VWRh6 (space group P-6m2) by r²SCAN → mean Bader basin volume (V) 9.2 Å³, mean Bader basin volume (W) 12.9 Å³, mean Bader basin volume (Rh) 14.6 Å³